DFT results

[HSE] (PH4)Cl·3HF in R3, No. 146: calculated smallest direct gap = 6.91 eV
[r2SCAN with HSE06 band edges] BaZn2(AsO4)2 in P21/c, K on Ba's site: PL FWHM (300 K, electron capture, initial charge 0) = 0.69 eV
[r²SCAN] Pd-Cu-Au compound Pd4Cu4Au3 in Immm, No. 71: calculated band gap with SOC = 0.00 eV
[r²SCAN] spinel Co2NiS4: N(E_F) = 0.42 per eV per atom
[r²SCAN] lithium calcium yttrium sulfide (LiCaYS3) in C2/m, No. 12: energy above hull (E_hull) = 40 meV/atom, cohesive energy E_c = 4.97 eV atom⁻¹, density = 3.03 g/cm^3
[r2SCAN+rVV10] TaWMo2Se8 in P-6m2, +1.5% biaxial strain in the (0001) plane: V/N = 21.6 Å³ per atom
[r2SCAN + spin-orbit coupling] yttrium manganese selenide (Y2MnSe4) in Fd-3m, No. 227: magnetocrystalline anisotropy coefficient = 0.026 MJ/m³, MAE = 0.031 meV per magnetic atom
[r2SCAN+rVV10] C18H33N3O5 in P1, No. 1: elastic constant C24 = 0.3 GPa, elastic constant C25 = -1.2 GPa, elastic constant C26 = 0.3 GPa, elastic constant C34 = 1.1 GPa, elastic constant C35 = -2.0 GPa, elastic constant C36 = -1.4 GPa
[r2SCAN+rVV10 with HSE06 band edges] B1 lithium fluoride (100) grown on cubic potassium zinc fluoride (100): valence band discontinuity ΔE_v (positive if higher in LiF) = -1.18 eV, conduction band discontinuity ΔE_c (positive if higher in LiF) = 4.29 eV
[r²SCAN] ordered ZnS0.375Se0.375Te0.25 in P3m1, No. 156, neutral Zn-site vacancy (site 4 of 8), 48 atoms per supercell, pure elements as reference: formation enthalpy = 3.25 eV
[r2SCAN+rVV10] I4/mmm ZrAl3(001) on Fm-3m NaF(100) (remark: this method failed a lab check: work of separation): work of interfacial separation = 0.35 J m⁻²
[r²SCAN] Ca2Ru2O7 in Ima2, at 300 K: κ_lat = 2.1 W/m-K, lattice thermal conductivity without isotope scattering = 2.1 W/m-K, lattice thermal conductivity κ_L for 100 nm grains = 1.8 W/m-K, thermal diffusivity α (lattice only) = 0.80 mm²/s, volumetric specific heat at constant volume = 2.66 MJ/(m³ K), specific-heat-weighted anharmonic phonon linewidth in percent of frequency = 5.4
[r²SCAN] scandium zinc germanide (Sc2Zn2Ge3) in C2/m, No. 12: formation energy from the elements = -0.51 eV atom⁻¹
[r²SCAN] calcium lutetium hafnium nitride (CaLuHf2N4) in P2/m, No. 10, (10-1) surface plane: γ_surf = 1.34 J m⁻²
[r2SCANh] IrSbTe in P213, +2% biaxial strain in the (111) plane, other dimensions held: calculated VBM–CBM gap = 1.41 eV
[r2SCAN+rVV10] barium strontium antimonide (Ba2Sr3Sb3) in P6_3/mcm, No. 193: formation energy from the elements = -1.22 eV atom⁻¹
[HSE06 + spin-orbit coupling] silver indium gallium selenide (Ag3InGa2Se6) in I-4, No. 82, conduction electrons: Seebeck coefficient (1e+18 cm⁻³ doping, 600 K) = -311 μV K⁻¹, Seebeck coefficient (1e+19 cm⁻³ doping, 600 K) = -137 μV K⁻¹, Seebeck coefficient (1e+20 cm⁻³ doping, 600 K) = -41 μV K⁻¹
[r²SCAN] Y-Co-Al compound Y12Co6Al in Im-3, No. 204: Curie temperature (Tc) = 233 K, T_ord (mean field) = 412 K, paramagnetic Curie temperature θ_p = 412 K
[r²SCAN] V-Cu compound V3Cu2 in I4/mmm, No. 139, at 9 gigapascals (remark: without LO-TO splitting): ω_max(Γ) = 336 1/cm
[r²SCAN] GaMg2SbN4 in Pmn2_1, No. 31, (120) surface plane: γ_surf = 1.47 J m⁻²
[r²SCAN] Zr-Ni-Au-Al compound Zr2NiAu3Al2 in P3m1, No. 156, neutral C interstitial, 32-site supercell: density of states N(E) averaged over approximately E_F ± 0.4 eV = 0.387 states/eV per atom
[rVV10] PtSSe in P3m1, No. 156, at 4 gigapascals: density of states N(E) averaged over approximately E_F ± 0.4 eV = 0.261 states/eV per atom
[r2SCAN with HSE06 band edges] ZnCu2GeSe2S2 in Pmn2_1, No. 31, H interstitial, growth conditions giving the lowest defect formation energy: defect formation energy E^f for a mid-gap Fermi level = 1.82 eV
[r²SCAN] Y-Pd-Zn compound Y6Pd2Zn in Immm, No. 71: shortest Pd–Pd bond length = 2.71 Å, NN Y–Pd separation = 2.76 Å, NN Y–Zn separation = 3.06 Å
[spin-polarised G0W0@HSE06] iron oxide (Fe9O10) in P-1, No. 2: onset of empty d states above E_C in HSE06-based G0W0 = 0.00 eV
[r²SCAN] Y3CSb in Cmcm, No. 63: N(E_F) = 0.65 per eV per atom
[r2SCAN+rVV10 with HSE06 band edges] CsCuS4 in P212121, Br on S's site, site 4a at 0.18 0.9 0.1: (+/0) donor level above the valence band = 0.61 eV, (+/0) donor level below the conduction band = 2.24 eV, (0/-) acceptor level above the valence band = 1.35 eV, (0/-) acceptor level below the conduction band = 1.50 eV
[r²SCAN] Na2NbF6 in P42/mnm (remark: has imaginary modes; without LO-TO splitting): ω_max(Γ) = 599 1/cm
[r²SCAN] Ta-Ni-Ru compound Ta2Ni2Ru in P4/mbm, No. 127: V_zz(Ta) = 1.87 ×10²¹ V/m², Ta-site field-gradient asymmetry parameter = 0.39, magnitude of e²qQ/h at the Ta site = 143 MHz, highest Ta NQR frequency = 30.2 MHz, V_zz(Ni) = 8.44 ×10²¹ V/m², Ni-site field-gradient asymmetry parameter = 0.46
[HISS] 2H-AlCuO2, Ti replacing Al, sublattice concentration 1/18: calculated energy gap between occupied and unoccupied states = 3.790 eV, cell spin magnetic moment = 1 μB, maximum site-projected spin moment = 0.771 μB
[r²SCAN] In7PAs6 in R3m, No. 160, at 2 gigapascals: calculated E_g^dir = 0.349 eV
[SG4] CaSb in P63/mmc, +4.5% biaxial strain in the (0001) plane, other dimensions held (remark: doubtful: the k-mesh, or the interpolation on it, may be too coarse): total energy per atom referenced to zero strain = 35.31 meV/atom, average of the two in-plane principal stresses (tension taken as positive) = 3.634 GPa